First-principles data

Ca2InAlF8 (space group P2/m) was studied in r2SCAN + SOC, where its spin splitting ΔE_VB equals 0.00 meV, its valence-band spin-splitting coefficient α equals 0.00 eV Å, its spin-orbit-induced spin splitting in the conduction band equals 0.00 meV and its conduction-band spin-splitting constant α equals 0.00 eV Å.